[HSE06 + SOC] NaCl-type strontium oxide, holes: absolute Seebeck coefficient S(T = 300 K) at doping level N = 1e+18 cm⁻³ = 691 uV/K, absolute Seebeck coefficient S(T = 300 K) at doping level N = 1e+19 cm⁻³ = 494 uV/K, absolute Seebeck coefficient S(T = 300 K) at doping level N = 1e+20 cm⁻³ = 308 uV/K, absolute Seebeck coefficient S(T = 300 K) at doping level N = 1e+21 cm⁻³ = 167 uV/K
[r2SCAN meta-GGA] LaAsO3 [P21/m], temperature: 300 K: phonon thermal conductivity = 2.3 W m⁻¹ K⁻¹, κ_lat without phonon-isotope scattering = 2.3 W m⁻¹ K⁻¹, lattice thermal conductivity including grain-boundary scattering (100 nm grains) = 1.9 W m⁻¹ K⁻¹, lattice heat diffusivity = 0.96 mm²/s, CV/V = 2.34 MJ/(m³ K), heat-capacity-weighted mean anharmonic linewidth relative to frequency (%) = 4.7